Computed values

C8H5FeNO2S (space group P-1) / r2SCAN+rVV10 / first-neighbor distance r(H–C) 1.08 Å / first-neighbor distance r(C–O) 1.15 Å / first-neighbor distance r(N–C) 1.17 Å / first-neighbor distance r(C–S) 1.66 Å / first-neighbor distance r(Fe–C) 1.75 Å
C2H9N4O4P (space group Cc) / r2SCAN+rVV10 / first-neighbor distance r(H–N) 1.01 Å / first-neighbor distance r(H–O) 1.02 Å / first-neighbor distance r(C–O) 1.24 Å / first-neighbor distance r(C–N) 1.32 Å / first-neighbor distance r(H–P) 1.40 Å / first-neighbor distance r(P–O) 1.50 Å
MgHf3Mn2 (space group P4/mmm) / r2SCAN / first-neighbor distance r(Hf–Mn) 2.64 Å / nearest-neighbour Mg–Mg distance 3.18 Å
Zr3Ir2PdZn3 (space group P-62m) / r2SCAN / first-neighbor distance r(Pd–Zn) 2.56 Å / first-neighbor distance r(Ir–Zn) 2.68 Å / first-neighbor distance r(Zr–Ir) 2.77 Å
SrLaGe3 (space group Cmcm) / r2SCAN / nearest-neighbour Ge–Ge distance 2.50 Å / first-neighbor distance r(Sr–Ge) 3.17 Å / first-neighbor distance r(La–Ge) 3.33 Å
Hf3Au4 (space group I4/mmm) / r2SCAN / first-neighbor distance r(Hf–Au) 2.87 Å
CsTlGeS3 (space group P-1) / r2SCAN+rVV10 / first-neighbor distance r(Ge–S) 2.17 Å / first-neighbor distance r(Tl–S) 2.94 Å / first-neighbor distance r(Cs–S) 3.47 Å
ScZr2Al (space group I-4m2) / r2SCAN / first-neighbor distance r(Sc–Zr) 3.05 Å / first-neighbor distance r(Zr–Al) 3.05 Å
CaAu5 (space group F-43m) / r2SCAN / nearest-neighbour Au–Au distance 2.75 Å / first-neighbor distance r(Ca–Au) 3.23 Å
PbCrPa2O8 (space group Cmmm) / r2SCAN / first-neighbor distance r(Cr–O) 1.98 Å / first-neighbor distance r(Pa–O) 2.13 Å / first-neighbor distance r(Pb–O) 2.27 Å
SrMnCuGe2 (space group I-4m2) / r2SCAN / first-neighbor distance r(Cu–Ge) 2.52 Å / first-neighbor distance r(Mn–Ge) 2.52 Å / first-neighbor distance r(Sr–Ge) 3.30 Å
RbCuHgF6 (space group Imma) / r2SCAN / first-neighbor distance r(Cu–F) 1.88 Å / first-neighbor distance r(Hg–F) 2.20 Å / first-neighbor distance r(Rb–F) 2.94 Å
MnNi2 (space group I4_1/amd) / r2SCAN / first-neighbor distance r(Mn–Ni) 2.49 Å
LaRu2Ga2 (space group I4/mmm) / r2SCAN / first-neighbor distance r(Ru–Ga) 2.47 Å / first-neighbor distance r(La–Ru) 3.25 Å
PbAcO (space group P4/nmm) / r2SCAN+rVV10 / first-neighbor distance r(Ac–O) 2.46 Å / nearest-neighbour Pb–Pb distance 3.26 Å
CsKCuCl4 (space group P2_1/m) / r2SCAN+rVV10 / first-neighbor distance r(Cu–Cl) 2.22 Å / first-neighbor distance r(K–Cl) 3.09 Å / first-neighbor distance r(Cs–Cl) 3.42 Å